DFT results

With r2SCAN+U, we obtain for MgFe(CO3)2 [R-3, No. 148] (remark: the magnetic order is undecided) a net magnetic moment per formula unit of 0.00 μB.

With rSCAN, we obtain for Fe3Ni [P4/mmm] a net magnetic moment per formula unit of 9.04 μB.

Calculations on Sr2ZnN2 [I4/mmm, No. 139] with r2SCAN+rVV10 yield a net magnetic moment per formula unit of 0.00 μB.

Calculations on Fe12Mn3Ni [Pm-3m, No. 221] with HSE06 (remark: another spin order may be lower) yield a net magnetic moment per formula unit of 47.05 μB.

Calculations on RbGaSe3 [P21/c] with r2SCAN+rVV10 yield a net magnetic moment per formula unit of 0.00 μB.

With r2SCAN+U, we obtain for Ni3PtO2(BO3)2 [C2/m, No. 12] a net magnetic moment per formula unit of 0.00 μB.

Calculations on D03 Fe3Ga with PBE yield a net magnetic moment per formula unit of 6.17 μB.

With PBEsol, we obtain for NiZnF4 [I-4] (remark: another spin order may be lower) a net magnetic moment per formula unit of 2.00 μB.

Calculations on Nb2VS2Se4 [P3m1, No. 156] with rev-vdW-DF2 (remark: another spin order may be lower) yield a net magnetic moment per formula unit of 0.79 μB.

With PBEsol+SOC, we obtain for GdLi2Au3 [P4/mmm, No. 123] (remark: another spin order may be lower) a net magnetic moment per formula unit of 7.11 μB.

With r2SCAN, we obtain for Mg2TiRh3 [P-3m1] a net magnetic moment per formula unit of 0.00 μB.

With PBE, we obtain for Ti3PtN [I4/mcm, No. 140] a net magnetic moment per formula unit of 0.00 μB.

With r2SCAN, we obtain for TlPbAl3SiO8 [Pc, No. 7] a net magnetic moment per formula unit of 0.00 μB.

Calculations on Sc4C3 [I-43d, No. 220] with HSE06 yield a net magnetic moment per formula unit of 0.00 μB.

With r2SCAN, we obtain for Nb2Ir6B [Fm-3m, No. 225] a net magnetic moment per formula unit of 0.00 μB.

With r2SCAN, we obtain for TlAlO2 [Fd-3m, No. 227] a net magnetic moment per formula unit of 0.00 μB.